When K2CrP2S7 (C2/m) is calculated with r2SCAN+rVV10, the magnetic moment is 0.00 μB per formula unit.